When Ca3Ga8 [Immm] is calculated with r2SCAN+rVV10, the volume of the unit cell is 460.9 Å³, the number of atoms in the cell is 22 and the volume per atom is 20.95 Å³.
When KBPO4F [Cc] is calculated with r2SCAN0, the volume of the unit cell is 407.0 Å³ and the number of atoms in the cell is 32.
When PdTa2S6 [C2/m] is calculated with PBEsol, the volume of the unit cell is 348.7 Å³, the number of formula units Z is 2 and the volume per atom is 19.37 Å³.
We ran LDA on CuSn3O4 [P4mm] and found that its volume of the unit cell is 123.3 Å³, its number of atoms in the cell is 8 and its volume per atom is 15.41 Å³.